1. trigonal Al$_{3}$As$_{2}$GaN$_{2}$ [P3m1]: r²SCAN unit cell volume (8 atoms) 130.3 Å³
2. KNaSO4 [P31c]: r²SCAN unit cell volume (14 atoms) 222.3 Å³
3. trigonal CN$_{3}$Nb$_{4}$ [P-3m1]: r2SCAN-L unit cell volume (8 atoms) 86.75 Å³
4. Al2GeTe [I-42d]: PBEsol unit cell volume (16 atoms) 425.0 Å³
5. triclinic Cs$_{8}$Fe$_{8}$Ge$_{15}$O$_{48}$Sn [P1]: r2SCAN+U unit cell volume 1441 Å³, number of formula units Z 1
6. PbGaGeH [P3m1]: PBE unit cell volume 78.21 Å³, number of atoms in the cell 4
7. rhombohedral CdMnSSe [R3m]: PET-OMat-S (machine-learned potential) unit cell volume (hexagonal axes, Z = 3) 247.0 Å³
8. trigonal AsGa$_{3}$PSb [P3m1]: PBE unit cell volume 149.9 Å³, number of atoms in the cell 6, volume per atom 24.98 Å³
9. AgAl4 [I4/mmm]: SevenNet-0 (machine-learned potential) unit cell volume (Z = 2) 167.6 Å³
10. trigonal CNbSiZr [P-3m1]: PET-MAD-S 1.6 (machine-learned potential) unit cell volume 120.0 Å³, number of atoms in the cell 8
11. BTeF [Amm2]: PBEsol+D3(BJ) (remark: doubtful: it relaxed to a cell whose proportions differ from the given one's by over 8%) unit cell volume 132.5 Å³, number of atoms in the cell 6, volume per atom 22.08 Å³
12. orthorhombic yttrium copper oxide (YCuO$_{3}$) [Pbcm]: r²SCAN unit cell volume 241.4 Å³, number of formula units Z 4, volume per atom 12.07 Å³
13. Ni6Cu2C [Fm-3m]: revTPSS unit cell volume (Z = 4) 364.7 Å³, volume per atom 10.13 Å³
14. tetragonal Pd$_{5}$Cd$_{2}$In intermetallic [I4/mmm]: r2SCAN+rVV10 unit cell volume 258.9 Å³, number of atoms in the cell 16
15. cubic HfAl$_{7}$ intermetallic [Fm-3m]: r²SCAN unit cell volume 532.6 Å³, number of formula units Z 4, volume per atom 16.64 Å³
16. cubic calcium copper oxide (CaCu$_{6}$O$_{8}$) [Pm-3]: r²SCAN unit cell volume 157.9 Å³, number of formula units Z 1
17. CuInTe2 [Cm]: r²SCAN unit cell volume 242.3 Å³, number of atoms in the cell 8
18. trigonal PtCu$_{2}$Al$_{3}$ intermetallic [P-3m1]: MACE-MPA-0 (machine-learned potential) unit cell volume (Z = 1) 81.69 Å³, volume per atom 13.61 Å³
19. hexagonal C$_{2}$GeTa$_{4}$Zn [P-6m2]: LDA unit cell volume 109.3 Å³, number of atoms in the cell 8
20. cubic molybdenum iridium germanide (MoIrGe) [F-43m]: PBEsol unit cell volume 203.0 Å³, number of formula units Z 4, volume per atom 16.92 Å³
21. InAl3PAs3 [R3m]: HSE06 unit cell volume (hexagonal axes) 566.3 Å³, number of formula units Z 3, volume per atom 23.60 Å³
22. tetragonal calcium silver silicide (CaAg$_{2}$Si$_{2}$) [I4/mmm]: r²SCAN unit cell volume (10 atoms) 190.6 Å³
23. monoclinic Br$_{4}$Cl$_{2}$LaLu [C2]: SevenNet-l3i5+D3(BJ) (machine-learned potential) unit cell volume (16 atoms) 550.3 Å³
24. orthorhombic CGeMgSe [Pmm2]: PBE+D3 unit cell volume (4 atoms) 73.10 Å³, volume per atom 18.27 Å³
25. orthorhombic tin tungsten molybdenum selenide (Sn$_{2}$WMoSe$_{8}$) [Imm2]: r2SCAN+rVV10 unit cell volume 556.2 Å³, number of formula units Z 2, volume per atom 23.18 Å³
26. monoclinic O$_{17}$P$_{6}$Sr$_{2}$ [P2$_{1}$]: r²SCAN unit cell volume (50 atoms) 665.0 Å³
27. LiClO4 [Pnma]: PBE0 unit cell volume (24 atoms) 294.0 Å³, volume per atom 12.25 Å³
28. hexagonal ScMnCo$_{4}$ intermetallic [P6$_{3}$mc]: r²SCAN unit cell volume (12 atoms) 155.5 Å³
29. CuSbS3 [C2/m]: HSE06 unit cell volume 533.1 Å³, number of formula units Z 4, volume per atom 26.66 Å³
30. monoclinic scandium copper selenide (ScCuSe$_{2}$) [C2/m]: PBEsol unit cell volume 317.8 Å³, number of atoms in the cell 16
31. tetragonal Sc$_{2}$CuGa$_{8}$ intermetallic [P4/mmm]: PET-OMat-S (machine-learned potential) unit cell volume 191.1 Å³, number of atoms in the cell 11
32. Sr2H2O [P-3m1]: HSE06 unit cell volume 81.75 Å³, number of formula units Z 1